Simulation summary

Crystal	Space group	Method	Remark	Result
TiTa2CN2	P-3m1, trigonal	r²SCAN	-	volume of the conventional unit cell 62.72 Å³; number of atoms in the cell 6
Mg6CdIn	P-6m2	r²SCAN	-	volume of the conventional unit cell (Z = 1) 174.4 Å³
WRhO4	Cmmm, orthorhombic	PET-OMat-S (machine-learned potential)	doubtful: it relaxed to a cell whose proportions differ from the given one's by over 8%	volume of the conventional unit cell 136.7 Å³; number of atoms in the cell 12
B6PAs3Sb2	P3m1, trigonal	r²SCAN	-	volume of the conventional unit cell 178.0 Å³; number of atoms in the cell 12; volume per atom 14.83 Å³
La	Fm-3m	GGA-PBEsol	-	volume of the conventional unit cell 3586 Å³; number of atoms in the cell 104
rutile NbO2	-	CHGNet 0.3.0 (machine-learned potential)	-	volume of the conventional unit cell 73.47 Å³; number of atoms in the cell 6; volume per atom 12.25 Å³
Fe4TiSi3	P4/mmm, tetragonal	GGA-PBEsol	-	volume of the conventional unit cell (8 atoms) 85.26 Å³
Ba3P3O10Cl	Pca21, orthorhombic	PBE0	-	volume of the conventional unit cell 1148 Å³; number of atoms in the cell 68; volume per atom 16.88 Å³
LiGdF4	I41/a	vdW-DF3-opt2	-	volume of the conventional unit cell (24 atoms) 298.6 Å³
La3YLu2O9	P3m1, trigonal	MACE-MPA-0 (machine-learned potential)	-	volume of the conventional unit cell (Z = 1) 221.6 Å³; volume per atom 14.77 Å³
beta-cristobalite SiO2	I-42d, tetragonal	Vashishta (force field)	-	volume of the conventional unit cell (Z = 4) 174.0 Å³
In4BP5	R3m, rhombohedral	vdW-DF2	-	volume of the conventional unit cell (hexagonal axes, 30 atoms) 760.2 Å³